Computed values

We ran r2SCAN on RbVWBr6 [P3m1] and found that its max. atomic moment is 2.38 μ_B and its μ_0M_s is 0.00 T.
When CaPdHf2O6 [Cmmm, orthorhombic] (temperature: 300) is calculated with Boltzmann equation in PET-MAD, on a structure that the potential relaxed and DFT didn't, the mean phonon thermal conductivity κph at 300 K from the Peierls-Boltzmann equation with a learned interatomic potential is 6.90 W/m·K, the lattice thermal conductivity along the most conductive direction at 300 K from the Boltzmann transport equation with a machine-learned potential is 9.40 W/m·K, the lattice thermal conductivity along the least conductive direction at 300 K (BTE, machine-learned potential) is 4.52 W/m·K, the κL,max/κL,min at 300 K (MLIP, BTE) is 2.08, the average isotopically pure lattice thermal conductivity at 300 K (BTE, machine-learning potential) is 6.94 W/m·K and the average phonon broadening relative to mode frequency at 300 K from the BTE with a machine-learning force field is 3.1 %.
We ran r2SCAN+U on RbFeF6 [R-3, rhombohedral] and found that its volume is 14.8 Å3/atom.
When TiNbSi4 [Amm2, orthorhombic] is calculated with PET-MAD-S 1.6 (machine-learned potential), the formation energy per atom is -0.51 eV atom⁻¹.
When ThCoGeH2 [P-6m2, hexagonal] is calculated with r2SCAN+rVV10, the energy above the lowest-energy combination of other phases is 62 meV per atom and the electronic DOS g(EF) is 0.59 per eV per atom.
We ran r2SCAN with independent particles and HSE06's gap on Ag7ZrF15 [Cm, monoclinic] (gap: HSE06, wavelength: 808, thickness: 500) and found that its variation of the optical absorption onset with polarisation is 0.04 eV, its linear absorption coefficient at a wavelength of 808 nm is 38.70 per μm, its theoretical maximum solar cell efficiency for a film 500 nm thick is 30.4 % and its electronic contribution to the relative permittivity at the independent-particle level is 6.44.
When CaF2 (calcium fluoride) [Fm-3m, cubic] is calculated with r2SCAN, the computed bandgap energy is 8.00 eV. Measurements on it find a band gap of 12.5 eV.
When K2Ti5O8N2 [Cm, monoclinic] is calculated with r2SCAN+rVV10, the ρ is 3.81 g/cm³, the energy above the lowest-energy combination of other phases is 27 meV per atom and the cohesive energy per atom is 6.28 eV atom⁻¹.
We ran SCAN on Sn2Pb3Si3 [R3m, rhombohedral] (remark: doubtful: it includes the strain energy of another functional's geometry) and found that its formation energy per atom is 0.31 eV atom⁻¹.
When TiAs2 [Pnnm] is calculated with LDA (remark: doubtful: it includes the strain energy of another functional's geometry), the formation energy per atom is -0.75 eV atom⁻¹.
We ran r2SCAN on B19 TiPt and found that its ρ is 13.04 g/cm³, its energy above the lowest-energy combination of other phases is 7 meV per atom and its electronic DOS g(EF) is 0.75 per eV per atom.
When TiO2 (titanium dioxide) [Fd-3m, cubic] (-2.25% biaxial strain in the (110) plane, other dimensions held) is calculated with PET-OMAD-S (machine-learned potential), the ΔE vs. the undeformed cell is 15.68 meV per atom and the average in-plane stress (σxx + σyy)/2 (tensile > 0) is -4.824 GPa.